DFT results

Crystal & Symmetry & System & Theory & Result \\
\hline
ordered In₀.₃₇₅Ga₀.₃₇₅Al₀.₂₅As & #160 & - & r2SCAN & lowest optical phonon at the zone centre (negative if imaginary) 27.35 cm⁻¹; mean lattice thermal conductivity at 300 K 15.81 W/(m K); lattice thermal conductivity across the c axis at 300 K 18.96 W/(m K); lattice thermal conductivity along the c axis at 300 K 9.516 W/(m K); mean lattice thermal conductivity at 300 K with a single isotope of each element 15.92 W/(m K) \\
Ag₃ClF₂ & #59 & - & r²SCAN shifted to the HSE06 gap & refractive index at long wavelengths 2.01; electronic permittivity 4.06; refractive index at 589 nm 2.09; birefringence at long wavelengths 0.029; birefringence at 589 nm 0.026; onset of direct absorption at 1 per μm 3.36 eV \\
rubidium copper trichloride (RbCuCl₃) & #15 & - & r²SCAN+U+rVV10 & calculated band gap 1.4 eV \\
gadolinium lutetium scandium oxide (Gd₁₀Lu₃Sc₃O₂₄) & #2 & - & r²SCAN+U ΔSCF, scaled to measurement & estimated energy of Ce³⁺'s lowest 4f-5d absorption 3.09 eV \\
PbAt2 & - & sheet, two layers, turned 180°, At over At & LDA (VWN) & calculated smallest direct gap 1.970 eV \\
Sn₃Te₂Se & #164 & (213̄2) slab & r²SCAN+rVV10 & surface energy 0.3 J/m2 \\
intermetallic Sc₂MgSn & #123 & - & r2SCAN & nearest neighbours (Sc–Mg) 3.14 Å; nearest neighbours (Sc–Sn) 3.14 Å \\
actinium indium chromium sulfide (Ac₂InCrS₆) & #14 & - & r2SCAN & electrons per atom (filled shells, In 5s) 0.9; band centre from the valence band top (filled shells, In 5s) -6.41 eV; electrons per atom (filled shells, In 5p) 1.5; electrons per atom (filled shells, Cr 3d) 4.7; band centre from the valence band top (filled shells, Cr 3d) -1.86 eV; electrons per atom (filled shells, Ac 6d) 1.7 \\